- GaMoHf in I4mm, No. 107: r2SCAN conventional cell volume 103.0 Å³, number of atoms in the cell 6
- GeSiO₄ in I4₁/amd, No. 141: CHGNet 0.3.0 (machine-learned potential) cell volume V 229.1 Å³, number of formula units Z 4
- Y₂Sr₃Sb₄ in P1, No. 1: r2SCAN unit cell volume 898.3 Å³, number of formula units Z 3, volume per atom 33.27 Å³
- Hf₃Si₂ in P4/mbm, No. 127: vdW-DF2 volume of the unit cell 189.7 Å³, number of atoms in the cell 10